- Rb3AuHCl (space group P21/m): r2SCAN+rVV10 ΔE(VB1–VB2) 0.00 eV
- KNa₂LaBr₆ (space group R3): r2SCAN+rVV10 ΔE(VB1–VB2) 0.00 eV
- PdC10N2H8Cl4 (space group P-1): r2SCAN+rVV10 ΔE(VB1–VB2) 0.38 eV
- Rb₃TaBr₂F₆ (space group C2/m): DFT-r2SCAN ΔE(VB1–VB2) 0.16 eV
- K₂HgSn (space group Cmcm): DFT-r2SCAN ΔE(VB1–VB2) 0.65 eV
- PbTe₂ (space group Pnnm): r2SCAN+rVV10 ΔE(VB1–VB2) 0.00 eV
- Li₂Ti₂CoIrGe₂ (space group P4̄m2): DFT-r2SCAN ΔE(VB1–VB2) 0.05 eV
- CaAlNpO₆ (space group P3̄1c): DFT-r2SCAN ΔE(VB1–VB2) 0.03 eV
- Al2S2ICl (space group Cm): r2SCAN+rVV10 ΔE(VB1–VB2) 1.08 eV
- RbReCl4 (space group Cmcm): r2SCAN+rVV10 ΔE(VB1–VB2) 0.00 eV
- Na₂BaThF₈ (space group C2): DFT-r2SCAN ΔE(VB1–VB2) 0.00 eV
- CaYAuTe2Se (space group Cmcm): r2SCAN+rVV10 ΔE(VB1–VB2) 0.00 eV